First-principles data

When electrons in alpha-RuP4 in P21/c is calculated with HSE06 + SOC, the thermoelectric power (TEP) at 300 K with doping of 1e+18 per cubic centimetre is -621 uV/K, the thermoelectric power (TEP) at 300 K with doping of 1e+19 per cubic centimetre is -425 uV/K, the thermoelectric power (TEP) at 300 K with doping of 1e+20 per cubic centimetre is -242 uV/K and the thermoelectric power (TEP) at 300 K with doping of 1e+21 per cubic centimetre is -90 uV/K.
When holes in the valence band of gallium niobate in I-4, no. 82 is calculated with HSE06 + SOC (remark: The holes are so heavy that they may hop rather than move in bands, which the calculation assumes), the thermoelectric power (TEP) at 300 K with doping of 1e+18 per cubic centimetre is 835 uV/K, the thermoelectric power (TEP) at 300 K with doping of 1e+19 per cubic centimetre is 636 uV/K, the thermoelectric power (TEP) at 300 K with doping of 1e+20 per cubic centimetre is 438 uV/K and the thermoelectric power (TEP) at 300 K with doping of 1e+21 per cubic centimetre is 240 uV/K.
When electrons in MgAlON in Pca21 is calculated with HSE06 + SOC, the thermoelectric power (TEP) at 300 K with doping of 1e+18 per cubic centimetre is -352 uV/K, the thermoelectric power (TEP) at 300 K with doping of 1e+19 per cubic centimetre is -167 uV/K and the thermoelectric power (TEP) at 300 K with doping of 1e+20 per cubic centimetre is -47 uV/K.
When n-type carriers in fergusonite neodymium niobate is calculated with r2SCAN + SOC, the thermoelectric power (TEP) at 300 K with doping of 1e+18 per cubic centimetre is -605 uV/K, the thermoelectric power (TEP) at 300 K with doping of 1e+19 per cubic centimetre is -410 uV/K, the thermoelectric power (TEP) at 300 K with doping of 1e+20 per cubic centimetre is -234 uV/K and the thermoelectric power (TEP) at 300 K with doping of 1e+21 per cubic centimetre is -101 uV/K.
We ran HSE06 + SOC on electrons in Zr2TlC in P63/mmc and found that its thermoelectric power (TEP) at 300 K with doping of 1e+21 per cubic centimetre is 5 uV/K.
When n-type carriers in dipotassium sodium hexafluoroaluminate in Fm-3m, no. 225 is calculated with HSE06 + SOC, the thermoelectric power (TEP) at 300 K with doping of 1e+18 per cubic centimetre is -413 uV/K, the thermoelectric power (TEP) at 300 K with doping of 1e+19 per cubic centimetre is -221 uV/K and the thermoelectric power (TEP) at 300 K with doping of 1e+20 per cubic centimetre is -72 uV/K.
We ran r2SCAN + SOC on n-type carriers in beta-potassium ditelluride in P63/mmc, no. 194 (remark: The undoped crystal's own electrons and holes change the coefficient by 10 μV/K or more up to 10¹⁸ per cm³ at 900 K, and the second set's often at heavier doping and lower temperature too. Those values hang on the gap, and on giving electrons and holes the same relaxation time. r2SCAN usually makes a gap too narrow. HSE06 gives these bands a gap of 1.19 eV) and found that its thermoelectric power (TEP) at 300 K with doping of 1e+18 per cubic centimetre is -388 uV/K, its thermoelectric power (TEP) at 300 K with doping of 1e+19 per cubic centimetre is -201 uV/K and its thermoelectric power (TEP) at 300 K with doping of 1e+20 per cubic centimetre is -70 uV/K.
We ran HSE06 + SOC on n-type carriers in MoNa5O4N in Cmcm, no. 63 and found that its thermoelectric power (TEP) at 300 K with doping of 1e+18 per cubic centimetre is -640 uV/K, its thermoelectric power (TEP) at 300 K with doping of 1e+19 per cubic centimetre is -443 uV/K, its thermoelectric power (TEP) at 300 K with doping of 1e+20 per cubic centimetre is -250 uV/K and its thermoelectric power (TEP) at 300 K with doping of 1e+21 per cubic centimetre is -89 uV/K.
We ran HSE06 + SOC on n-type carriers in AlYGeO5 in Pbam, no. 55 and found that its thermoelectric power (TEP) at 300 K with doping of 1e+18 per cubic centimetre is -398 uV/K, its thermoelectric power (TEP) at 300 K with doping of 1e+19 per cubic centimetre is -209 uV/K and its thermoelectric power (TEP) at 300 K with doping of 1e+20 per cubic centimetre is -67 uV/K.
We ran HSE06 + SOC on holes in the valence band of calcium peroxide in C2/c, no. 15 and found that its thermoelectric power (TEP) at 300 K with doping of 1e+18 per cubic centimetre is 734 uV/K, its thermoelectric power (TEP) at 300 K with doping of 1e+19 per cubic centimetre is 536 uV/K, its thermoelectric power (TEP) at 300 K with doping of 1e+20 per cubic centimetre is 339 uV/K and its thermoelectric power (TEP) at 300 K with doping of 1e+21 per cubic centimetre is 154 uV/K.
When holes in Ge2SiS6 in Ibam is calculated with r2SCAN + SOC, the thermoelectric power (TEP) at 300 K with doping of 1e+18 per cubic centimetre is 579 uV/K, the thermoelectric power (TEP) at 300 K with doping of 1e+19 per cubic centimetre is 382 uV/K, the thermoelectric power (TEP) at 300 K with doping of 1e+20 per cubic centimetre is 193 uV/K and the thermoelectric power (TEP) at 300 K with doping of 1e+21 per cubic centimetre is 57 uV/K.
We ran HSE06 + SOC on holes in rock-salt CsH in Fm-3m and found that its thermoelectric power (TEP) at 300 K with doping of 1e+18 per cubic centimetre is 568 uV/K, its thermoelectric power (TEP) at 300 K with doping of 1e+19 per cubic centimetre is 371 uV/K, its thermoelectric power (TEP) at 300 K with doping of 1e+20 per cubic centimetre is 184 uV/K and its thermoelectric power (TEP) at 300 K with doping of 1e+21 per cubic centimetre is 57 uV/K.
We ran HSE06 + SOC on electrons in BiInTe in Pnma and found that its thermoelectric power (TEP) at 300 K with doping of 1e+18 per cubic centimetre is -366 uV/K, its thermoelectric power (TEP) at 300 K with doping of 1e+19 per cubic centimetre is -188 uV/K, its thermoelectric power (TEP) at 300 K with doping of 1e+20 per cubic centimetre is -77 uV/K and its thermoelectric power (TEP) at 300 K with doping of 1e+21 per cubic centimetre is -30 uV/K.
We ran r2SCAN + SOC on electrons in Ba3SiO in Pnma (remark: The undoped crystal's own electrons and holes change the coefficient by 10 μV/K or more up to 10¹⁹ per cm³ at 600 K and up to 10¹⁹ at 900 K, and the second set's often at heavier doping and lower temperature too. Those values hang on the gap, and on giving electrons and holes the same relaxation time. r2SCAN usually makes a gap too narrow. HSE06 gives these bands a gap of 0.60 eV) and found that its thermoelectric power (TEP) at 300 K with doping of 1e+18 per cubic centimetre is -409 uV/K, its thermoelectric power (TEP) at 300 K with doping of 1e+19 per cubic centimetre is -220 uV/K, its thermoelectric power (TEP) at 300 K with doping of 1e+20 per cubic centimetre is -86 uV/K and its thermoelectric power (TEP) at 300 K with doping of 1e+21 per cubic centimetre is -39 uV/K.
We ran HSE06 + SOC on n-type carriers in vanadium pentoxide in Pnma, no. 62 and found that its thermoelectric power (TEP) at 300 K with doping of 1e+18 per cubic centimetre is -694 uV/K, its thermoelectric power (TEP) at 300 K with doping of 1e+19 per cubic centimetre is -495 uV/K, its thermoelectric power (TEP) at 300 K with doping of 1e+20 per cubic centimetre is -300 uV/K and its thermoelectric power (TEP) at 300 K with doping of 1e+21 per cubic centimetre is -124 uV/K.
We ran r2SCAN + SOC on n-type carriers in SnCdAg2S4 in Pm, no. 6 (remark: The undoped crystal's own electrons and holes change the coefficient by 10 μV/K or more up to 10¹⁹ per cm³ at 300 K, up to 10¹⁹ at 600 K and up to 10²⁰ at 900 K, and the second set's often at heavier doping and lower temperature too. Those values hang on the gap, and on giving electrons and holes the same relaxation time. r2SCAN can close a real gap. HSE06 gives these bands a gap of 0.41 eV) and found that its thermoelectric power (TEP) at 300 K with doping of 1e+18 per cubic centimetre is -32 uV/K, its thermoelectric power (TEP) at 300 K with doping of 1e+19 per cubic centimetre is -68 uV/K and its thermoelectric power (TEP) at 300 K with doping of 1e+20 per cubic centimetre is -40 uV/K.
When holes in the valence band of α-yttrium disilicate is calculated with r2SCAN + SOC (remark: The holes are so heavy that they may hop rather than move in bands, which the calculation assumes), the thermoelectric power (TEP) at 300 K with doping of 1e+18 per cubic centimetre is 710 uV/K, the thermoelectric power (TEP) at 300 K with doping of 1e+19 per cubic centimetre is 512 uV/K, the thermoelectric power (TEP) at 300 K with doping of 1e+20 per cubic centimetre is 313 uV/K and the thermoelectric power (TEP) at 300 K with doping of 1e+21 per cubic centimetre is 111 uV/K.
When n-type carriers in Ti6Ba2O11N2 in Cm, no. 8 is calculated with HSE06 + SOC, the thermoelectric power (TEP) at 300 K with doping of 1e+18 per cubic centimetre is -640 uV/K, the thermoelectric power (TEP) at 300 K with doping of 1e+19 per cubic centimetre is -442 uV/K, the thermoelectric power (TEP) at 300 K with doping of 1e+20 per cubic centimetre is -250 uV/K and the thermoelectric power (TEP) at 300 K with doping of 1e+21 per cubic centimetre is -89 uV/K.
We ran HSE06 + SOC on n-type carriers in lithium tellurate in P4122, no. 91 and found that its thermoelectric power (TEP) at 300 K with doping of 1e+18 per cubic centimetre is -429 uV/K, its thermoelectric power (TEP) at 300 K with doping of 1e+19 per cubic centimetre is -237 uV/K, its thermoelectric power (TEP) at 300 K with doping of 1e+20 per cubic centimetre is -82 uV/K and its thermoelectric power (TEP) at 300 K with doping of 1e+21 per cubic centimetre is -20 uV/K.
We ran r2SCAN + SOC on holes in the valence band of C7H7MgNO6 in C2/c, no. 15 (remark: The holes are so heavy that they may hop rather than move in bands, which the calculation assumes) and found that its thermoelectric power (TEP) at 300 K with doping of 1e+18 per cubic centimetre is 717 uV/K, its thermoelectric power (TEP) at 300 K with doping of 1e+19 per cubic centimetre is 518 uV/K, its thermoelectric power (TEP) at 300 K with doping of 1e+20 per cubic centimetre is 322 uV/K and its thermoelectric power (TEP) at 300 K with doping of 1e+21 per cubic centimetre is 136 uV/K.
When electrons in K2Mg(NH2)4 in P21/c is calculated with r2SCAN + SOC, the thermoelectric power (TEP) at 300 K with doping of 1e+18 per cubic centimetre is -395 uV/K, the thermoelectric power (TEP) at 300 K with doping of 1e+19 per cubic centimetre is -205 uV/K and the thermoelectric power (TEP) at 300 K with doping of 1e+20 per cubic centimetre is -66 uV/K.
When n-type carriers in příbramite (copper antimony diselenide) in Pnma, no. 62 is calculated with r2SCAN + SOC (remark: The undoped crystal's own electrons and holes change the coefficient by 10 μV/K or more up to 10¹⁸ per cm³ at 600 K and up to 10¹⁹ at 900 K, and the second set's often at heavier doping and lower temperature too. Those values hang on the gap, and on giving electrons and holes the same relaxation time. r2SCAN usually makes a gap too narrow), the thermoelectric power (TEP) at 300 K with doping of 1e+18 per cubic centimetre is -582 uV/K, the thermoelectric power (TEP) at 300 K with doping of 1e+19 per cubic centimetre is -386 uV/K, the thermoelectric power (TEP) at 300 K with doping of 1e+20 per cubic centimetre is -204 uV/K and the thermoelectric power (TEP) at 300 K with doping of 1e+21 per cubic centimetre is -70 uV/K.
We ran HSE06 + SOC on holes in the valence band of bulk Janus 3R-molybdenum sulfide selenide and found that its thermoelectric power (TEP) at 300 K with doping of 1e+18 per cubic centimetre is 459 uV/K, its thermoelectric power (TEP) at 300 K with doping of 1e+19 per cubic centimetre is 264 uV/K, its thermoelectric power (TEP) at 300 K with doping of 1e+20 per cubic centimetre is 99 uV/K and its thermoelectric power (TEP) at 300 K with doping of 1e+21 per cubic centimetre is 27 uV/K.
We ran r2SCAN + SOC on holes in the valence band of gallium(III) telluride in Imm2, no. 44 (remark: The undoped crystal's own electrons and holes change the coefficient by 10 μV/K or more up to 10¹⁸ per cm³ at 600 K and up to 10¹⁹ at 900 K, and the second set's often at heavier doping and lower temperature too. Those values, of which some even have their sign reversed, hang on the gap, and on giving electrons and holes the same relaxation time. r2SCAN usually makes a gap too narrow. HSE06 gives these bands a gap of 0.92 eV) and found that its thermoelectric power (TEP) at 300 K with doping of 1e+18 per cubic centimetre is 544 uV/K, its thermoelectric power (TEP) at 300 K with doping of 1e+19 per cubic centimetre is 346 uV/K, its thermoelectric power (TEP) at 300 K with doping of 1e+20 per cubic centimetre is 152 uV/K and its thermoelectric power (TEP) at 300 K with doping of 1e+21 per cubic centimetre is 24 uV/K.